DFT results

We ran r2SCAN meta-GGA on YMgZn(10-10) (P-62m) (top layer Mg, then Zn) and found that its work function is 3.66 eV.
When the complex formed by a Mo dopant on an In site and a Zr dopant on an In site in bixbyite In2O3 (Ia-3) is calculated with r2SCAN meta-GGA, the binding energy (positive if they attract) (Mo_In(+3) + Zr_In(+1) → Mo_In–Zr_In(+4)) is -0.90 eV, the binding energy (positive if they attract) (Mo_In(+2) + Zr_In(+1) → Mo_In–Zr_In(+3)) is -0.61 eV and the binding energy (positive if they attract) (Mo_In(+1) + Zr_In(+1) → Mo_In–Zr_In(+2)) is -0.29 eV.